{"formula": "La2MgNi9", "sg": "#160", "xc": "r2SCAN meta-GGA", "⟨q_Bader⟩(La) [e]": 1.29, "⟨q_Bader⟩(Mg) [e]": 1.54, "⟨q_Bader⟩(Ni) [e]": -0.46}
{"formula": "Ge8Se7S", "sg": "P-1", "xc": "r²SCAN+rVV10", "⟨V_Bader⟩(Ge) [Å^3]": 19.8, "⟨V_Bader⟩(Se) [Å^3]": 27.3, "⟨V_Bader⟩(S) [Å^3]": 24.8}
{"formula": "Bi3Te2Se2", "sg": "#12", "xc": "r²SCAN+rVV10", "V_zz(Te) [×10²¹ V/m²]": -5.47, "Te-site field-gradient asymmetry parameter": 0.54, "V_zz(Se) [×10²¹ V/m²]": -4.81, "Se-site field-gradient asymmetry parameter": 0.35}
{"formula": "Fe(BF4)2", "sg": "#12", "xc": "r²SCAN+U+rVV10", "ΔH_f [eV/atom]": -2.88}
{"formula": "Sr2Cu4SbAs3", "sg": "P-4m2", "xc": "r2SCAN meta-GGA", "K_0 [GPa]": 79}
{"formula": "TiTa2O6", "sg": "P42/mnm", "xc": "HSE06 hybrid DFT", "largest absolute integrated magnetization in any Ti atomic sphere [μB]": 1.16}
{"formula": "SrSiF6", "sg": "R-3", "xc": "HSE06+BSE", "binding energy E_b of the lowest-energy direct exciton [eV]": 2.151, "n(589 nm) with excitonic effects": 1.388}
{"formula": "BaSrP2O7", "sg": "Pnma", "xc": "HSE06 hybrid DFT", "calculated band gap E_g [eV]": 6.99}
{"formula": "NbAlN", "sg": "#129", "xc": "BEEF-vdW", "remark": "doubtful: the cell is unstable against strain in DFT", "shear modulus (VRH average) [GPa]": 94.88, "E_VRH [GPa]": 239.7, "C11 [GPa]": 332.0, "C12 [GPa]": 182.3, "C13 [GPa]": 129.1, "C33 [GPa]": 152.6}
{"formula": "Y5Sb2P", "sg": "#62", "xc": "r²SCAN+rVV10", "⟨V_Bader⟩(Y) [Å^3]": 19.2, "⟨V_Bader⟩(Sb) [Å^3]": 40.5, "⟨V_Bader⟩(P) [Å^3]": 32.4}
{"formula": "Y3Al/a-HfO2 interface", "xc": "r²SCAN with HSE06 band edges", "remark": "a learned potential made the glass; doubtful", "p-SBH [eV]": 4.583}
{"formula": "CaRhSi4", "sg": "#12", "xc": "r2SCAN meta-GGA", "⟨V_Bader⟩(Ca) [Å^3]": 13.2, "⟨V_Bader⟩(Rh) [Å^3]": 22.7, "⟨V_Bader⟩(Si) [Å^3]": 17.7}
{"formula": "pyrochlore Y2Ge2O7", "sg": "#227", "case": "Fe-on-Y substitution (FeY)", "xc": "HSE06 hybrid DFT", "remark": "further charges may be stable", "(2+/0) level relative to the valence band maximum [eV]": 0.20, "(2+/0) level's depth below the conduction band minimum [eV]": 4.98, "acceptor ionization energy (0/-) [eV]": 2.84, "(0/-) level's depth below the conduction band minimum [eV]": 2.35}
{"formula": "Ti3MnB4", "sg": "#47", "xc": "r2SCAN meta-GGA", "maximum integrated spin magnetization within an atomic sphere [μB]": 0.94}
{"formula": "Sr2CaAg", "sg": "#63", "xc": "r2SCAN meta-GGA", "minimum Ca–Ag interatomic distance [Å]": 3.10, "minimum Sr–Ag interatomic distance [Å]": 3.35}
{"formula": "Sc2IrGe2", "sg": "P4/mbm", "xc": "r2SCAN meta-GGA", "Sc 3d contribution to N(E_F) in states per eV per Sc atom": 0.83, "Ir 5d contribution to N(E_F) in states per eV per Ir atom": 0.42, "Ge 4s contribution to N(E_F) in states per eV per Ge atom": 0.019, "Ge 4p contribution to N(E_F) in states per eV per Ge atom": 0.12}